Calculated properties

r²SCAN+rVV10 gives a-B-N-H-Si (27 at.% N, 8 at.% H and 5 at.% Si, balance B, 2.475 g/cc) (remark: a learned potential made the glass; this method failed its lab check; its conductivities tend to be low) a Allen-Feldman thermal conductivity (600 K) of 1.94 W/(m K).
r²SCAN+U+rVV10 gives orthorhombic K₂MoOCl₅ (space group Pnma, #62) a quadrupole coupling size (Mo) of 0.609 MHz, a highest NQR line (Mo) of 0.166 MHz, a field gradient Vzz (O) of -5.72 ×10²¹ V/m², a field gradient's asymmetry (O) of 0.06, a quadrupole coupling size (O) of 3.54 MHz and a highest NQR line (O) of 1.06 MHz.
r²SCAN+rVV10 predicts that cubic AlCr₂Te₄ (space group Fd3̄m, #227) has a field gradient Vzz (Al) of 0.00 ×10²¹ V/m², a field gradient Vzz (Cr) of -0.52 ×10²¹ V/m², a field gradient's asymmetry (Cr) of 0.00, a quadrupole coupling size (Cr) of 1.90 MHz, a highest NQR line (Cr) of 0.949 MHz and a field gradient Vzz (Te) of 21.1 ×10²¹ V/m².
r²SCAN+rVV10 with HSE06 band edges gives the O_F defect in orthorhombic AgC₆F₅ (space group Cmcm, #63) (8g (0.24, 0.4, 0.25)) a transition level above valence band (0/-1) of 1.89 eV and a transition level below conduction band (0/-1) of 2.11 eV.
HSE06 predicts that cubic Rb₂LiPuCl₆ (space group Fm3̄m, #225) has a calculated band gap of 3.71 eV.
r2SCAN gives the (1 0 1̄) monoclinic Pm₃CO₂ surface (space group C2/c, #15) a surface energy of 1.00 J/m2.
r2SCAN gives amorphous Fe₀.₆₇Co₀.₁₈Nb₀.₀₈P₀.₀₇ alloy (remark: a learned potential made the glass) a density of 7.78 g/cm³.
HSE06 predicts that monoclinic SrGaTaO₅ (space group C2/c, #15) has a calculated least direct gap of 5.34 eV, a density of 6.33 g/cm³ and an energy above competing phases of -12 meV/atom.
r2SCAN gives tetragonal SrNb₄O₆ (space group P4/mmm, #123) a phonon energy below which half of the resistivity at 77 K lies of 21 meV.
HSE06 gives orthorhombic RbIO₂F₂ (space group Pca2₁, #29) a calculated least direct gap of 5.56 eV.
r²SCAN+rVV10 gives monoclinic Rb₃NaU₂Se₆ (space group C2/m, #12) a calculated band gap with spin-orbit coupling of 0.12 eV.
r²SCAN+rVV10 gives monoclinic C₈H₁₂CdN₁₀O₂ (space group Cc, #9) a distance to the next valence band of 0.00 eV.